DFT results

Within DFT-r2SCAN, Ba₃As₂O₆ [#2] is found to have a Fröhlich coupling constant α for electrons of 6.10, an αh of 10.1 and an average LO phonon energy of 37 meV.
Within r²SCAN+rVV10, β-In(IO₃)₃ is found to have an average on-site force constant of In of 253 N/m, an average on-site force constant of I of 594 N/m and an average on-site force constant of O of 224 N/m.
YAu₄Bi [#216] was studied in DFT-r2SCAN, where its nearest-neighbour Au–Au distance equals 2.81 Å, its Au–Bi nearest-neighbor distance equals 3.31 Å and its Y–Au nearest-neighbor distance equals 3.31 Å.
Within DFT-r2SCAN, orthorhombic CaHfO3 [Pnma] is found to have an electric field gradient Vzz at Ca of -2.51 ×10²¹ V/m², a Ca quadrupolar asymmetry parameter ηQ of 0.25, a magnitude of CQ(Ca) of 2.47 MHz, a position of the highest-frequency peak in the calcium NQR spectrum of 0.527 MHz, an electric field gradient Vzz at Hf of 5.24 ×10²¹ V/m² and a Hf quadrupolar asymmetry parameter ηQ of 0.53.
Within r²SCANh, Cu₂₄As₇PoS₃₁Cl [#8] is found to have a volume of 18.4 Å3/atom.
Within DFT-r2SCAN, BaAu10Pb [Pmmm] is found to have a ρ_calc of 14.82 g/cm3, an energy above the convex hull of competing phases of 13 meV/atom, a cohesive energy of 3.51 eV per atom and a total density of states (TDOS) at EF of 0.33 per eV per atom.
Within r²SCAN with HSE06's shift, amorphous C58Si42 at 2.582 g/cm³ (remark: a learned potential made the glass; this method failed a lab check: refractive index) is found to have a RI at 633 nm of 2.841.
Within DFT-HSE06, Ca3ZnMnO6 [R-3c] is found to have a calculated min. direct gap of 4.33 eV.
BaAgBi₂ [#129] was studied in r²SCAN+rVV10, where its mean atoms-in-molecules (AIM) basin volume for Ba equals 28.1 Å^3, its mean atoms-in-molecules (AIM) basin volume for Ag equals 22.4 Å^3 and its mean atoms-in-molecules (AIM) basin volume for Bi equals 38.8 Å^3.
YbFe₆Ge₆ [#191] was studied in DFT-r2SCAN, where its calculated bandgap energy equals 0.00 eV.
Within DFT-PBEsol, Sr₃SbBr₃ [#221] is found to have a volume of 36.6 Å3/atom.
Tl₂CO₃(100) surface [#12] (terminated by Tl over Tl and CO₃, from the bulk band edges) was studied in r²SCAN+rVV10, where its E_vac − E_VBM equals 5.38 eV.